First-principles data

Crystal & Space group & System & Functional & Remark & Result \\
\hline
Y$_2$O$_2$(O$_2$) & C2/m, no. 12 & (201) surface & r²SCAN & - & γ$_{surf}$ 1.1 J/m² \\
W$_2$Ga$_3$Al$_4$ & C2/m, no. 12 & - & r²SCAN & - & PDOS(E$_F$) of tungsten 5d orbitals per eV per atom of W 0.45; PDOS(E$_F$) of gallium 4s orbitals per eV per atom of Ga 0.054; PDOS(E$_F$) of gallium 4p orbitals per eV per atom of Ga 0.15; PDOS(E$_F$) of aluminum 3p orbitals per eV per atom of Al 0.091 \\
C$_{10}$H$_8$Br$_2$CdN$_2$ & Pban, no. 50 & - & r2SCAN+rVV10 & - & shear modulus μ 6.0 GPa; elastic modulus (E) 16.5 GPa; Poisson's ratio ν 0.37; ρ$_{calc}$ 2.51 g/cm³; bulk modulus under hydrostatic loading 17.3 GPa; universal anisotropy 40 \\
rock-salt ZrN & Fm$\bar{3}$m, no. 225 & - & r²SCAN & - & 1D u$_{rms}$(Zr) at 298 K 0.056 Å; 1D u$_{rms}$(N) at 298 K 0.063 Å \\
Sn3TeS2 & Immm & - & r2SCAN+rVV10 & - & PDOS(E$_F$) of tin 5s orbitals per eV per atom of Sn 0.007; PDOS(E$_F$) of tin 5p orbitals per eV per atom of Sn 0.030; PDOS(E$_F$) of tellurium 5s orbitals per eV per atom of Te 0.005; PDOS(E$_F$) of tellurium 5p orbitals per eV per atom of Te 0.022; PDOS(E$_F$) of sulfur 3p orbitals per eV per atom of S 0.009 \\
InAlAs$_2$(001) with an Ir overlayer & - & - & r2SCAN with HSE06 band edges & this method failed a lab check: a barrier's change between two contacts on one III–V crystal; this method failed a lab check: a barrier's change between two nitrides or other such compounds on Si or Ge & barrier height Φ$_{Bn}$ 0.338 eV; barrier height Φ$_{Bp}$ 1.02 eV \\
SrYZn$_2$Ga$_2$ & C2/m, no. 12 & - & LDA & - & density of states within about 0.4 eV of the Fermi energy 0.401 states/eV per atom \\
CsBaCuBr4 & P21/m & - & r2SCAN+rVV10 shifted to the HSE06 gap & - & energy at which direct absorption first reaches 1 per micrometre 4.42 eV; theoretical absorption edge offset above E$_g$ 0.32 eV; energy at which direct absorption first reaches 10 per micrometre 5.12 eV; direct absorption coefficient at 589 nm 0.00 per μm; ideal solar conversion efficiency of a 0.5 micron thick PV cell without phonon-assisted absorption 0.0 % \\